HSE06 gives the (11-20) surface of Ge3Si6C (R3m) (5.6 Å film) (remark: doubtful: it includes the strain energy of another functional's geometry) a surface energy per unit area of 1.01 J m-2.
LDA predicts that a (010)-oriented surface of Ir₃B₂ (Fdd2, No. 43) (6.0 Å thick) (remark: doubtful: it includes the strain energy of another functional's geometry) has a surface energy per unit area of 3.20 J m-2.
LDA gives the (111) surface of ZrCd3 (Pm-3m) (12.5 Å film) (remark: doubtful: it includes the strain energy of another functional's geometry) a surface energy per unit area of 1.33 J m-2.
r2SCAN gives the (114) surface of V4Mo3Tc (I4/mmm) a surface energy per unit area of 3.00 J m-2.